DFT results

NaLiMg2B2N4 (C222, orthorhombic) by BLYP → unit-cell volume 281.3 Å³, number of formula units Z 2
CoNi2Si6 (P-3m1, trigonal) by SevenNet-l3i5 (machine-learned potential) → cell volume V (Z = 1) 118.0 Å³
Cs4BiSbCl12 (R-3m) by r2SCAN+rVV10 → unit cell volume (hexagonal axes, 54 atoms) 1706 Å³
Sc6TeSe (Amm2, orthorhombic) by HISS+SOC → cell volume 360.0 Å³, number of formula units Z 2
Pb2STe (P4/mmm) by DFT-r2SCAN → cell volume V (4 atoms) 123.7 Å³
BeSnPSb (Cc, monoclinic) by DFT-r2SCAN → volume of the conventional unit cell (16 atoms) 378.5 Å³
Cs2Cd2O3 (C2/m, monoclinic) by DFT-r2SCAN → unit-cell volume 310.0 Å³, number of atoms in the cell 14
Ti3O(PO4)3 (P2_1/m, monoclinic) by DFT-r2SCAN → cell volume V 494.0 Å³, number of formula units Z 2